Computed values

## tetragonal LiSe2Tl [I-42d]
r²SCAN results
volume of the unit cell: 437.4 Å³
number of formula units Z: 4

## fluorite cadmium difluoride [Fm-3m]
r²SCAN results
volume of the unit cell (Z = 4): 156.5 Å³

## hexagonal Al2C [P6_3/mmc]
GGA-PBEsol results
volume of the unit cell (6 atoms): 78.35 Å³

## rhombohedral HfS2Sn [R-3m]
r²SCAN results
volume of the unit cell (hexagonal axes, 12 atoms): 285.5 Å³

## CuIn2 [R3m]
SevenNet-0 (machine-learned potential) results
volume of the unit cell (hexagonal axes, Z = 3): 191.1 Å³

## Zr2CO [P4/mmm]
DFT-LDA results
volume of the unit cell (4 atoms): 47.62 Å³

## monoclinic CuF11NiTi2 [C2/m]
PBE+U results
volume of the unit cell (Z = 2): 380.4 Å³

## tetragonal ScTi5W2Zn4 [I4/mmm]
PET-OMat-S (machine-learned potential) results
volume of the unit cell: 394.8 Å³
number of formula units Z: 2
volume per atom: 16.45 Å³

## tetragonal Ag2CuSbTe4 [I-42m]
r²SCAN results
volume of the unit cell: 501.0 Å³
number of formula units Z: 2
volume per atom: 31.31 Å³

## tetragonal Ni9SiTe2 [I4/mmm]
r²SCAN results
volume of the unit cell (Z = 2): 288.5 Å³

## Hf3Ni4Si4 [Immm]
r²SCAN results
volume of the unit cell (22 atoms): 304.5 Å³

## tetragonal O2SnZn [P4mm]
vdW-DF2 results
volume of the unit cell (Z = 1): 73.16 Å³
volume per atom: 18.29 Å³

## tetragonal Ga7Pt2Si [P-4m2]
r²SCAN results
volume of the unit cell: 176.1 Å³
number of atoms in the cell: 10

## monoclinic AuCo2Te4 [C2/m]
r²SCAN+rVV10 results
volume of the unit cell: 310.7 Å³
number of formula units Z: 2
volume per atom: 22.19 Å³

## trigonal ordered Hf0.5Ti0.5NbCN [P3m1]
DFT-LDA results
volume of the unit cell: 84.25 Å³
number of atoms in the cell: 8

## Au4Cu [I4/mmm]
EAM (force field) results
volume of the unit cell: 159.7 Å³
number of atoms in the cell: 10

## triclinic CsBr3 (caesium tribromide) [P-1]
r²SCAN+SOC results
volume of the unit cell: 383.8 Å³
number of atoms in the cell: 8

## tetragonal GaInSe4Zn [I-4]
PET-OMAD-S (machine-learned potential) results
volume of the unit cell (14 atoms): 348.9 Å³

## orthorhombic La5Pd2Rh2 [Cmce]
r²SCAN results
volume of the unit cell: 935.3 Å³
number of atoms in the cell: 36

## LaScAl2O6 [P-3m1]
r²SCAN results
volume of the unit cell (10 atoms): 118.4 Å³

## coloradoite (mercury(II) telluride)
r²SCAN+rVV10 results
volume of the unit cell: 277.9 Å³
number of formula units Z: 4
volume per atom: 34.74 Å³

## hexagonal CaCuGe [P6_3/mmc]
SevenNet-0 (machine-learned potential) results
remark: doubtful: it relaxed to a cell whose proportions differ from the given one's by over 8%
volume of the unit cell (Z = 2): 126.3 Å³

## orthorhombic O15SrV10 [Cmce]
r²SCAN+U results
volume of the unit cell (Z = 4): 1112 Å³

## ZrTi3Si4 [Pmm2]
PET-OMAD-S (machine-learned potential) results
volume of the unit cell: 121.2 Å³
number of formula units Z: 1

## trigonal AsBiGaIn [P3m1]
GGA-PBE results
volume of the unit cell: 126.4 Å³
number of atoms in the cell: 4

## FeTi2O5 [Cmcm]
r²SCAN+U results
volume of the unit cell (32 atoms): 371.8 Å³
volume per atom: 11.62 Å³

## hexagonal BNd3O9W [P6_3]
r²SCAN results
volume of the unit cell (28 atoms): 363.4 Å³

## cubic Na3PS4 (sodium tetrathiophosphate) [P-43m]
HSE results
volume of the unit cell: 316.6 Å³
number of atoms in the cell: 8

## trigonal La2MoO6 [P-3m1]
r²SCAN results
volume of the unit cell: 111.1 Å³
number of formula units Z: 1
volume per atom: 12.35 Å³

## ZrTeSe4 [C2/m]
PET-OMat-S+D3(BJ) (machine-learned potential) results
volume of the unit cell: 310.5 Å³
number of formula units Z: 2

## cubic W (wolfram) [Pm-3n]
spline MEAM (force field) results
volume of the unit cell: 127.0 Å³
number of atoms in the cell: 8

## ZnScAlS4 [Imma]
r²SCAN results
volume of the unit cell: 541.8 Å³
number of formula units Z: 4